Computed values

crystal & symmetry & theory & result \\
\hline
Ag2BeSiO4 & Pca21 & r2SCAN & m*$_{DOS}$ (electrons) 0.46 m_e; effective DOS N$_c$ (T = 300 K) 7.8e+18 per cm³; energy separation between the two lowest conduction bands 0.67 eV; valence-band hole effective mass 3.1 m_e; density of states effective mass of holes 2.7 m_e; effective density of states in the valence band at 300 K 1.1e+20 per cm³ \\
monoclinic Cd$_2$F$_8$Ru & C2/m & r2SCAN & m*$_{DOS}$ (electrons) 30 m_e; effective DOS N$_c$ (T = 300 K) 4.2e+21 per cm³; energy offset of the next same-spin conduction band 0.00 eV; density of states effective mass of holes 29 m_e; effective density of states in the valence band at 300 K 4e+21 per cm³; E(VB) − E(VB−1) in the spin channel of the valence-band maximum 0.71 eV \\
trigonal HMgPRa & P3m1 & r2SCAN & m*$_{DOS}$ (electrons) 1.5 m_e; effective DOS N$_c$ (T = 300 K) 4.8e+19 per cm³; energy separation between the two lowest conduction bands 1.31 eV; valence-band hole effective mass 1.1 m_e; density of states effective mass of holes 1.1 m_e; effective density of states in the valence band at 300 K 3e+19 per cm³ \\
monoclinic Fe$_2$I$_8$Zr & C2/m & r2SCAN+U+rVV10 & m*$_{DOS}$ (electrons) 7.1 m_e; effective DOS N$_c$ (T = 300 K) 4.8e+20 per cm³; energy offset of the next same-spin conduction band 0.18 eV; valence-band hole effective mass 2.2 m_e; density of states effective mass of holes 3.2 m_e; effective density of states in the valence band at 300 K 1.4e+20 per cm³ \\
triclinic CsS$_2$SeTi & P-1 & r2SCAN+rVV10 & m*$_{DOS}$ (electrons) 4.1 m_e; effective DOS N$_c$ (T = 300 K) 2.1e+20 per cm³; energy separation between the two lowest conduction bands 0.14 eV; valence-band hole effective mass 1.6 m_e; density of states effective mass of holes 3.4 m_e; effective density of states in the valence band at 300 K 1.6e+20 per cm³ \\
orthorhombic La$_2$SSe$_2$ & Ibam & r2SCAN+rVV10 & m*$_{DOS}$ (electrons) 0.52 m_e; effective DOS N$_c$ (T = 300 K) 9.3e+18 per cm³; energy separation between the two lowest conduction bands 0.99 eV; valence-band hole effective mass 0.84 m_e; density of states effective mass of holes 4.2 m_e; effective density of states in the valence band at 300 K 2.2e+20 per cm³ \\
rhombohedral Cs$_2$F$_{12}$LiMo$_3$ & R-3m & r2SCAN+U & m*$_{DOS}$ (electrons) 0.95 m_e; effective DOS N$_c$ (T = 300 K) 2.3e+19 per cm³; energy offset of the next same-spin conduction band 0.06 eV; ΔE from CBM to opposite-spin CBM 0.02 eV; valence-band hole effective mass 7.1 m_e; density of states effective mass of holes 6.2 m_e \\
orthorhombic S$_4$Sn$_2$Sr & Pnma & r2SCAN+rVV10 & m*$_{DOS}$ (electrons) 1.9 m_e; effective DOS N$_c$ (T = 300 K) 6.4e+19 per cm³; energy separation between the two lowest conduction bands 0.00 eV; valence-band hole effective mass 1.8 m_e; density of states effective mass of holes 2.8 m_e; effective density of states in the valence band at 300 K 1.2e+20 per cm³ \\
tetragonal AgCl$_5$Fr$_2$ & I4mm & r2SCAN+rVV10 & m*$_{DOS}$ (electrons) 9.3 m_e; effective DOS N$_c$ (T = 300 K) 7.1e+20 per cm³; energy separation between the two lowest conduction bands 4.14 eV; valence-band hole effective mass 2.2 m_e; density of states effective mass of holes 2.6 m_e; effective density of states in the valence band at 300 K 1.1e+20 per cm³ \\
cubic NiPt$_2$S$_4$ & Fd-3m & r2SCAN & m*$_{DOS}$ (electrons) 1.4 m_e; effective DOS N$_c$ (T = 300 K) 4.2e+19 per cm³; energy separation between the two lowest conduction bands 0.12 eV; valence-band hole effective mass 1.8 m_e; density of states effective mass of holes 3.4 m_e; effective density of states in the valence band at 300 K 1.6e+20 per cm³ \\
monoclinic BaO$_3$Pd & C2/m & r2SCAN & m*$_{DOS}$ (electrons) 6.2 m_e; effective DOS N$_c$ (T = 300 K) 3.9e+20 per cm³; energy separation between the two lowest conduction bands 0.01 eV; valence-band hole effective mass 4.2 m_e; density of states effective mass of holes 4.3 m_e; effective density of states in the valence band at 300 K 2.3e+20 per cm³ \\
LiTeF5 & Cc & r2SCAN & m*$_{DOS}$ (electrons) 2.3 m_e; effective DOS N$_c$ (T = 300 K) 8.5e+19 per cm³; energy separation between the two lowest conduction bands 0.34 eV; valence-band hole effective mass 7.3 m_e; density of states effective mass of holes 7.0 m_e; effective density of states in the valence band at 300 K 4.7e+20 per cm³ \\